Computed values

[HSE06] LaAuCuGa intermetallic (R3m): volume of the conventional unit cell (hexagonal axes, Z = 3) = 255.0 Å³
[HSE06] calcium scandium aluminum selenide Ca2Sc2AlSe6 (C2/m): volume of the conventional unit cell = 532.2 Å³, number of atoms in the cell = 22, volume per atom = 24.19 Å³
[r²SCAN] copper beryllium boride CuBe2B (Pnma): volume of the conventional unit cell = 132.8 Å³, number of formula units Z = 4, volume per atom = 8.300 Å³
[r²SCAN] infinite-layer SrCuO2: volume of the conventional unit cell = 52.94 Å³, number of atoms in the cell = 4
[MACE-MPA-0 (machine-learned potential)] gallium scandium oxide GaScO3 (Cm): volume of the conventional unit cell = 242.7 Å³, number of atoms in the cell = 20
[PBE+D3] cubic AlN (F-43m): volume of the conventional unit cell = 84.66 Å³, number of formula units Z = 4
[r2SCAN+rVV10] C32H28Co3N6O10 (P-1): volume of the conventional unit cell (Z = 1) = 769.5 Å³
[r²SCAN] yttrium magnesium oxide Y3MgO (Pm-3m): volume of the conventional unit cell (5 atoms) = 113.0 Å³, volume per atom = 22.60 Å³
[GAM] SrSiV2O8 (P-3): volume of the conventional unit cell = 165.5 Å³, number of formula units Z = 1
[PET-MAD-S 1.6 (machine-learned potential)] Mg4IrAuIn2 intermetallic (P-6m2): volume of the conventional unit cell (8 atoms) = 158.1 Å³
[r2SCAN+rVV10] Sc2Ni2Sn (P4/mbm): volume of the conventional unit cell (Z = 2) = 166.4 Å³
[LDA] B6N5As (P-62m): volume of the conventional unit cell = 120.2 Å³, number of formula units Z = 1
[HSE06] Ba4Sn intermetallic (I4/m): volume of the conventional unit cell (Z = 2) = 550.8 Å³
[PBEsol] MoNiAu2 intermetallic (P4mm): volume of the conventional unit cell (4 atoms) = 59.25 Å³
[rev-vdW-DF2] CuSnO2 (P4mm): volume of the conventional unit cell (4 atoms) = 64.01 Å³
[r2SCAN+rVV10] C19H17N3 (P-1): volume of the conventional unit cell = 712.1 Å³, number of atoms in the cell = 78